{"compound": "LaZrIn6", "space_group": "No. 123", "method": "r2SCAN", "modulus of rigidity [GPa]": 29.0, "elastic modulus [GPa]": 75.8, "Poisson's ratio ν": 0.31, "density [g/cc]": 7.74, "B [GPa]": 65.9, "universal anisotropy index A^U": 0.01}
{"compound": "RaTa8O14", "space_group": "No. 55", "method": "r2SCAN", "modulus of rigidity [GPa]": 125, "elastic modulus [GPa]": 312}
{"compound": "CaRhIn2", "space_group": "No. 62", "method": "r2SCAN", "modulus of rigidity [GPa]": 33, "elastic modulus [GPa]": 85.9}
{"compound": "ScNbSe2", "space_group": "No. 187", "method": "r2SCAN", "modulus of rigidity [GPa]": 72, "elastic modulus [GPa]": 180}
{"compound": "(C16H17ONSe)(C16H17O2N)", "space_group": "No. 1", "method": "r²SCAN+D4", "modulus of rigidity [GPa]": 5, "elastic modulus [GPa]": 12}
{"compound": "AuSb2O6", "space_group": "P21/c", "method": "r2SCAN", "modulus of rigidity [GPa]": 69.1, "elastic modulus [GPa]": 181, "Poisson's ratio ν": 0.31, "density [g/cc]": 8.03, "B [GPa]": 154, "universal anisotropy index A^U": 1.1}
{"compound": "ordered W0.8125Mo0.1875", "space_group": "No. 38", "method": "r2SCAN", "modulus of rigidity [GPa]": 156, "elastic modulus [GPa]": 400, "Poisson's ratio ν": 0.29, "density [g/cc]": 17.5, "B [GPa]": 311, "universal anisotropy index A^U": 0.04}
{"compound": "GaVO3", "space_group": "No. 62", "method": "r²SCAN+U", "modulus of rigidity [GPa]": 92.9, "elastic modulus [GPa]": 241, "Poisson's ratio ν": 0.30, "density [g/cc]": 5.63, "B [GPa]": 194, "universal anisotropy index A^U": 0.43}
{"compound": "2H-niobium(IV) selenide", "experiment": "density = 6480 kg/m³, bulk modulus = 41 GPa", "method": "r²SCAN+rVV10", "modulus of rigidity [GPa]": 27.0, "elastic modulus [GPa]": 67.4, "Poisson's ratio ν": 0.25, "density [g/cc]": 6.21, "B [GPa]": 34.2, "universal anisotropy index A^U": 3.5}
{"compound": "AgAsS", "space_group": "No. 62", "method": "r2SCAN", "modulus of rigidity [GPa]": 13.1, "elastic modulus [GPa]": 36.4, "Poisson's ratio ν": 0.39, "density [g/cc]": 5.08, "B [GPa]": 51.9, "universal anisotropy index A^U": 2.4}
{"compound": "Sr2Cu2SeSF2", "space_group": "P4mm", "method": "r2SCAN", "modulus of rigidity [GPa]": 33.9, "elastic modulus [GPa]": 87.5, "Poisson's ratio ν": 0.29, "density [g/cc]": 5.36, "B [GPa]": 69.6, "universal anisotropy index A^U": 0.45}
{"compound": "Y8Ge5Sb", "space_group": "No. 82", "method": "r²SCAN+rVV10", "modulus of rigidity [GPa]": 43, "elastic modulus [GPa]": 108}
{"compound": "Ni5Ga3Ge2", "space_group": "No. 63", "method": "r2SCAN", "modulus of rigidity [GPa]": 79.2, "elastic modulus [GPa]": 204, "Poisson's ratio ν": 0.29, "density [g/cc]": 8.42, "B [GPa]": 162, "universal anisotropy index A^U": 0.02}
{"compound": "Pd5Zn", "space_group": "No. 65", "method": "r2SCAN", "modulus of rigidity [GPa]": 48.5, "elastic modulus [GPa]": 133, "Poisson's ratio ν": 0.37, "density [g/cc]": 11.3, "B [GPa]": 177}
{"compound": "SnV2O7", "space_group": "Pa-3", "method": "r2SCAN", "modulus of rigidity [GPa]": 32, "elastic modulus [GPa]": 83}
{"compound": "BiCu3O6", "space_group": "No. 65", "method": "r2SCAN", "modulus of rigidity [GPa]": 61, "elastic modulus [GPa]": 163}